According to rVV10, Ti2VMoSe8 (No. 8) has a cell volume of 525.1 Å³, a number of formula units Z of 2 and a volume per atom of 21.88 Å³.
At the PBEsol level, Hf3S (I-4) shows a cell volume (32 atoms) of 582.4 Å³.
At the PBE+D3(BJ) level, Sb6TeSe5 (No. 156) shows a cell volume of 329.4 Å³ and a number of formula units Z of 1.
At the PET-MAD-S 1.6 (machine-learned potential) level, AuGaS3 (No. 9) shows a cell volume (20 atoms) of 415.5 Å³ and a volume per atom of 20.77 Å³.